We ran r2SCAN on Y₂GaSi₃ [Imm2, orthorhombic] and found that its elastic constant (C11) is 141 GPa, its elastic constant (C12) is 50.2 GPa, its elastic constant (C13) is 81.2 GPa, its elastic constant (C22) is 117 GPa, its elastic constant (C23) is 77.7 GPa and its elastic constant (C33) is 164 GPa.
When Mn₅Te₈ [P3̄m1, trigonal] is calculated with r²SCAN+rVV10, the states at the Fermi level per eV per atom of its element (Mn 3d) is 0.18, the states at the Fermi level per eV per atom of its element (Te 5s) is 0.008 and the states at the Fermi level per eV per atom of its element (Te 5p) is 0.45.
We ran r2SCAN on CdRu on an a-Al₂O₃ substrate (remark: a learned potential made the glass) and found that its work function of the parted electrode is 3.87 eV and its unrelaxed work of separation is 0.615 J/m².
We ran SevenNet-0 (machine-learned potential) on ZnTiTeO₆ [P312, trigonal] and found that its bulk modulus is 114 GPa.
We ran PBE0 on chalcopyrite copper gallium sulfide and found that its isotropic shear modulus is 37.9 GPa, its isotropic Young's modulus is 98.2 GPa, its isotropic Poisson's ratio is 0.297, its elastic constant C11 is 110 GPa, its elastic constant C12 is 63.0 GPa and its elastic constant C13 is 65.8 GPa.
We ran r²SCAN+rVV10 on Rb₂TcIBr₅ [I4mm, tetragonal] and found that its distance to the next valence band of its spin is 0.00 eV.
When TiAu₆Al [C2/m, monoclinic] is calculated with r2SCAN, the mean Bader charge (Ti) is 1.59 e, the mean Bader charge (Au) is -0.55 e and the mean Bader charge (Al) is 1.73 e.
When Fe₈Co₂Zn [C2/m, monoclinic] is calculated with r2SCAN, the site moments (Co) is 1.98 μB and the site moments (Zn) is -0.09 μB.
We ran r²SCAN with HSE06 band edges on Te on Bi's site in Mg3BiN [Pm-3m] (in the growth that favours it most) and found that its formation energy with Fermi level at valence band top (charge +1) is -0.57 eV and its formation energy with Fermi level at valence band top (charge 0) is 0.69 eV.
We ran SCAN+rVV10 on ditungsten boride [I4/mcm, tetragonal] and found that its density of states within about 0.4 eV of the Fermi level is 0.499 states/eV per atom.
We ran MEAM (force field) on Pt₃Cu₄(112̄0) [R3m, rhombohedral] (6.7 Å thick) and found that its surface energy is 1.76 J/m².
When SbAs2P [Pm] (at 600 K) is calculated with r²SCAN+rVV10, the frequency below which heat is carried (50%) is 60 cm-1 and the frequency below which heat is carried (90%) is 95 cm-1.